First-principles data

* Sr3Mn2Sb2Te2 (R-3m): r²SCAN+rVV10 B_0 42 GPa
* 2H-NbTe2: r²SCAN+rVV10 B_0 33 GPa
* Rh2SbTe2 (P63/mmc): r²SCAN+rVV10 B_0 74 GPa
* Bi3In4Sb (P-43m): r²SCAN+rVV10 B_0 40 GPa
* Ba4Pd4Se3Te (Imm2): SevenNet-0 (machine-learned potential) B_0 56 GPa
* IrNiSn4 (P4/mmm): MACE-MPA-0 (machine-learned potential) B_0 89 GPa
* In5KS8 (C2/m): r²SCAN B_0 43 GPa
* CsNaTe (P-6m2): GGA-PBEsol B_0 15 GPa